r²SCAN+U gives elpasolite FeNaRb2F6 (temp. 300 K) a phononic part of the thermal conductivity of 1.8 W/m·K, a lattice thermal conductivity κ_l in the absence of isotopic disorder of 1.8 W/m·K, a polycrystalline lattice thermal conductivity (100 nm grain size) of 1.5 W/m·K, a lattice component of thermal diffusivity of 0.75 mm²/s, a constant-volume volumetric heat capacity ρc_v of 2.45 MJ/(m³ K) and a heat-capacity-weighted anharmonic linewidth-to-frequency ratio in percent of 5.3.
r²SCAN gives PtSi3As2 [P1, No. 1] a ΔE_hull of 0.0 meV/atom, an E_coh of 4.57 eV atom⁻¹, a crystallographic density D_x of 6.39 g/cm^3 and a formation energy with SOC of -0.326 eV atom⁻¹.